Calculated properties

[BSE on r2SCAN] NOF3 (P21/c): X-ray linear dichroism (XLD) at the fluorine K edge = 8.31 Mb, BSE core-exciton binding energy of the first F K-edge peak = 7.1 eV